NaGaBr4 [Pnma] was studied in r2SCAN+rVV10, where its Ga 4s PDOS per atom integrated over occupied states equals 0.9, its DOS-weighted average of E − E_VBM over occupied Ga 4s states equals -6.85 eV, its Ga 4p PDOS per atom integrated over occupied states equals 1.6, its Br 4p PDOS per atom integrated over occupied states equals 5.4 and its DOS-weighted average of E − E_VBM over occupied Br 4p states equals -1.28 eV. Hf₂PtGe₂ [#12] was studied in DFT (r2SCAN), where its mean Bader atomic volume of hafnium equals 14.7 Å^3, its mean Bader atomic volume of platinum equals 22.0 Å^3 and its mean Bader atomic volume of germanium equals 18.6 Å^3. a hexagonal Mo₂GaC (0001)/orthorhombic LaYO₃ (110) stack was studied in r2SCAN+rVV10, where its shortest distance across the interface equals 1.87 Å and its interface dipole equals 2.76 eV. An As substitutional on Si in Ru₂HfSi [#225] was studied in hybrid DFT (HSE06), where its (+/0) CTL above the VBM equals 0.84 eV and its (+/0) CTL below the CBM equals 0.00 eV. NH₄WCl₆ [#15] was studied in r2SCAN+U+rVV10, where its theoretical density equals 3.29 g/cc. La₄Cu₂In₅ [#10] was studied in DFT (r2SCAN), where its hyperbolic bandwidth equals 0.00 eV and its mean ε2 over 800–2500 nm (interband only, no Drude term) equals 37. a hexagonal MgB₂ (101̄1)/hexagonal BN (0001) stack was studied in r2SCAN+rVV10 (remark: this method failed a lab check: work of separation), where its work of interfacial separation equals 0.40 J/m^2. PbZn₅S₄Te₂ [#8] was studied in DD-r2SCANH+SOC, where its theoretical band gap equals 2.24 eV.